First-principles data

compound  method  work of separation per unit area [J/m2]  closest atomic contact across the interface [Å]  interface dipole (ID) [eV]
YI₃(0001) on SrUO₄(011̄2)  r²SCAN+rVV10  0.25  3.23  -0.20